Simulation summary

| compound | symmetry | case | method | ΔEf [eV] |
|---|---|---|---|---|
| CaRhIn | Pnma | neutral Rh vacancy, Rh-rich | r2SCAN | 0.95 |
| Ca3Zn | No. 63 | neutral V_Ca defect (6-fold site), 24-atom cell, Ca-rich | PET-OMat-S (machine-learned potential) | 1.16 |